Computed values

Q: What does r2SCAN+rVV10 give for the neutral Te vacancy in 1T-PtTe₂ (μ_Te at the Te-rich limit)?
A: The formation energy before geometry optimization is 2.10 eV and the net magnetic moment change Δμ is 0.0 μ_B.

Q: What does r2SCAN+rVV10 give for the neutral Cd vacancy in Cd₇MgTe₈ in No. 216 (4b lattice site, (x, y, z) = (0.5, 0.5, 0.5), Cd-rich chemical potential limit)?
A: The formation energy before geometry optimization is 3.24 eV and the net magnetic moment change Δμ is 0.0 μ_B.

Task: estimate the r2SCAN result for the neutral Pt vacancy in In₂PtSr in No. 63 (μ_Pt at the Pt-rich limit).
Answer: formation energy before geometry optimization 2.26 eV and net magnetic moment change Δμ 0.0 μ_B

Q: What does r2SCAN give for the neutral Se vacancy in Cu₃AsSe₄ in No. 121 (μ_Se at the Se-rich limit)?
A: The formation energy before geometry optimization is 2.01 eV and the net magnetic moment change Δμ is 0.0 μ_B.